Simulation summary

| Crystal | Symmetry | Case | Theory | Remark | Result |
|---|---|---|---|---|---|
| monoclinic ordered Mg0.5Hg0.25Zn0.25S | Cm | -3% biaxial strain in the (010) plane | PBEsol | - | onset of strong absorption (10 per μm) 2.508 eV; reflectance at 589 nm 21.75 %; refractive index at 589 nm 2.718; extinction coefficient at 589 nm 0.264; refractive index at 193 nm 2.260; extinction coefficient at 193 nm 1.776 |
| monoclinic Ag2Ga2Zn3 | C2/m | - | r2SCAN | - | absorption of a small sphere in water (400 to 700 nm) 8.2 μm²/μm³; absorption of a small sphere in water (700 to 1350 nm) 1.9 μm²/μm³ |
| Tl6Cd2Br3Cl7 | Pm | - | r2SCAN+rVV10 | - | volume 28.6 Å³ per atom |
| delafossite silver aluminium oxide | R-3m | -0.75% uniaxial strain along [11-20] | LDA | - | computed smallest direct gap 2.731 eV |
| monoclinic BaCsO4P | P21/m | - | r2SCAN | - | energy above hull 27 meV/atom; cohesive energy 5.32 eV/atom; density 4.25 g/cm³ |
| CrNiP2 | P63/mmc | - | r2SCAN | - | nearest neighbours (Ni–P) 2.30 Å; nearest neighbours (Cr–P) 2.35 Å |
| tetragonal FeIr2Pt | I-4m2 | - | r2SCAN | - | computed band gap with spin-orbit coupling 0.00 eV |
| (100)-oriented monoclinic Er3LaS6 surface | P21/m | S-terminated, with Er and S beneath, from the bulk band edges | r2SCAN | 4f levels left out | surface electron affinity 4.00 eV |
| monoclinic Cl6MgSr2 | P21/c | - | r2SCAN+rVV10 | - | formation energy -2.69 eV per atom |
| orthorhombic calcium zirconium sulfide | Pnma | - | r2SCAN | - | elastic constant (C44) 32.6 GPa; elastic constant (C55) 35.5 GPa; elastic constant (C66) 51.3 GPa |
| rhombohedral H6Li4Os | R-3c | - | r2SCAN | without LO-TO splitting | highest zone-center phonon 1958 cm⁻¹ |
| orthorhombic ordered Hg0.25Zn0.75Te | Pmn21 | - | r2SCAN and r2SCAN+rVV10 | signs depend on the cell's orientation | electrons' part of the Pockels coefficient (r33) -5.49 pm/V; electrons' part of the Pockels coefficient (r13) 2.30 pm/V; electrons' part of the Pockels coefficient (r23) 2.19 pm/V; electrons' part of the Pockels coefficient (r51) 2.27 pm/V; electrons' part of the Pockels coefficient (r42) 2.13 pm/V |
| 1L-SnS/V(110) | - | - | r2SCAN+rVV10 | the sheet didn't stay whole | unrelaxed work of separation 5.47 J/m²; work function of the contact 5.03 eV; change of vacuum level on adding the sheet -0.819 eV |
| Al2CrF9 | P-3m1 | - | r2SCAN+U | without LO-TO splitting | highest zone-center phonon 757 cm⁻¹ |
| monoclinic Mg8PdZn2 | C2/m | - | r2SCAN | - | nearest neighbours (Mg–Pd) 2.70 Å; nearest neighbours (Mg–Zn) 2.75 Å |
| Zr2TaRu6Al3 | Cmmm | - | PET-OMAD-S (machine-learned potential) | - | bulk modulus 203 GPa |
| MgBePb2As4 | I-4 | - | HISS | - | electron effective mass 0.07 electron masses |
| Sc3Rh4P4 | Immm | - | r2SCAN | - | elastic constant (C11) 275 GPa; elastic constant (C12) 125 GPa; elastic constant (C13) 129 GPa; elastic constant (C22) 319 GPa; elastic constant (C23) 96.1 GPa; elastic constant (C33) 323 GPa |
| monoclinic Cl4I2K2Tc | C2/m | - | r2SCAN+rVV10 | - | field gradient Vzz (Cl) 14.0 ×10²¹ V/m²; field gradient's asymmetry (Cl) 0.02; quadrupole coupling size (Cl) 27.7 MHz; highest NQR line (Cl) 13.8 MHz |
| trigonal Co5Fe3Ge3Ni | P3m1 | - | r2SCAN | - | magnetic moment 1.47 μB per atom |
| tetragonal Ga6InP7 | I-4m2 | on the lattice of InGa6As7 | GW (G0W0 from r2SCAN) | - | computed band gap 1.53 eV |
| tetragonal ClLaNb2O7Rb2 | P4/mmm | - | r2SCAN | - | electrons per atom (filled shells, Rb 4p) 6.0; band centre from the valence band top (filled shells, Rb 4p) -8.98 eV; electrons per atom (filled shells, La 5d) 1.1; band centre from the valence band top (filled shells, La 5d) -2.75 eV; electrons per atom (filled shells, La 4f) 0.2; band centre from the valence band top (filled shells, La 4f) -1.66 eV |
| monoclinic CaMgN15Sc2Ti5V6 | C2 | - | r2SCAN | - | density 5.13 g/cm³; cohesive energy 6.09 eV/atom; states at Fermi level 0.167 per eV per atom |
| tetragonal GeHfSe4 | I41/a | - | SevenNet-0 (machine-learned potential) | without LO-TO splitting | highest zone-center phonon 207 cm⁻¹ |